First-principles data

r2SCAN + spin-orbit coupling run on triclinic C14H18CdO12S2 [P-1, triclinic], holes in the valence band (remark: The holes are so heavy that they may hop rather than move in bands, which the calculation assumes) finished: thermopower at 900 K for a doping level of 1e+18 cm⁻³ = 766 μV/K, thermopower at 900 K for a doping level of 1e+19 cm⁻³ = 568 μV/K, thermopower at 900 K for a doping level of 1e+20 cm⁻³ = 369 μV/K, thermopower at 900 K for a doping level of 1e+21 cm⁻³ = 167 μV/K
DFT (r2SCAN) run on Fe65Zr20Co9Si6 metallic glass (remark: a learned potential made the glass; this method failed its lab check) finished: phonon contribution to the thermal conductivity at 300 K = 0.74 W/m-K